DFT results

CaLaMnNbO₆ (#7) by r2SCAN+U -> Bader partial charge averaged over Ca sites 1.61 e, Bader partial charge averaged over La sites 2.15 e, Bader partial charge averaged over Mn sites 1.55 e, Bader partial charge averaged over Nb sites 2.82 e, Bader partial charge averaged over O sites -1.35 e
ZrBi2 (C2/m) by r2SCAN+rVV10 -> Bader partial charge averaged over Zr sites 1.32 e, Bader partial charge averaged over Bi sites -0.66 e
Na₂InSbCl₆ (#146) by r2SCAN+rVV10 -> Bader partial charge averaged over Na sites 0.88 e, Bader partial charge averaged over In sites 0.82 e, Bader partial charge averaged over Sb sites 1.70 e, Bader partial charge averaged over Cl sites -0.71 e
Y3InC (Pm-3m) by r2SCAN meta-GGA -> Bader partial charge averaged over Y sites 1.60 e, Bader partial charge averaged over In sites -2.40 e, Bader partial charge averaged over C sites -2.40 e
SnSb₃Te₆ (#8) by r2SCAN+rVV10 -> Bader partial charge averaged over Sn sites 0.71 e, Bader partial charge averaged over Sb sites 0.59 e, Bader partial charge averaged over Te sites -0.42 e
Sc₂CuIn (#123) by r2SCAN meta-GGA -> Bader partial charge averaged over Sc sites 1.44 e, Bader partial charge averaged over Cu sites -1.58 e, Bader partial charge averaged over In sites -1.29 e
Li2S5O16 (C2/c) by r2SCAN meta-GGA -> Bader partial charge averaged over Li sites 0.93 e, Bader partial charge averaged over S sites 3.91 e, Bader partial charge averaged over O sites -1.34 e
Ce₆CoBr₁₀ (#2) by r2SCAN+rVV10 -> Bader partial charge averaged over Ce sites 1.56 e, Bader partial charge averaged over Co sites -2.08 e, Bader partial charge averaged over Br sites -0.73 e
YMg2Ag (Cmcm) by r2SCAN meta-GGA -> Bader partial charge averaged over Y sites 1.41 e, Bader partial charge averaged over Mg sites 0.96 e, Bader partial charge averaged over Ag sites -3.15 e
Hf₃CuZn₂ (#123) by r2SCAN meta-GGA -> Bader partial charge averaged over Hf sites 1.15 e, Bader partial charge averaged over Cu sites -1.26 e, Bader partial charge averaged over Zn sites -1.09 e
K₂UI₅ (#62) by r2SCAN+U -> Bader partial charge averaged over K sites 0.85 e, Bader partial charge averaged over U sites 1.90 e, Bader partial charge averaged over I sites -0.72 e
C5H15NO6P2 (P-1) by r2SCAN+rVV10 -> Bader partial charge averaged over C sites -0.12 e, Bader partial charge averaged over H sites 0.22 e, Bader partial charge averaged over P sites 3.68 e, Bader partial charge averaged over O sites -1.50 e, Bader partial charge averaged over N sites -1.05 e
V2MoCo9 (R3m) by r2SCAN meta-GGA -> Bader partial charge averaged over V sites 1.12 e, Bader partial charge averaged over Mo sites 0.69 e, Bader partial charge averaged over Co sites -0.33 e
Tl₄Dy₃TmS₈ (#166) by r2SCAN+rVV10 -> Bader partial charge averaged over Tl sites 0.62 e, Bader partial charge averaged over Dy sites 1.95 e, Bader partial charge averaged over Tm sites 1.97 e, Bader partial charge averaged over S sites -1.28 e
Cr₂MnRh₆ (#12) by r2SCAN meta-GGA -> Bader partial charge averaged over Cr sites 0.92 e, Bader partial charge averaged over Mn sites 0.71 e, Bader partial charge averaged over Rh sites -0.42 e
potassium yttrium polyphosphate (#4) by r2SCAN meta-GGA -> Bader partial charge averaged over K sites 0.89 e, Bader partial charge averaged over Y sites 2.42 e, Bader partial charge averaged over P sites 3.88 e, Bader partial charge averaged over O sites -1.57 e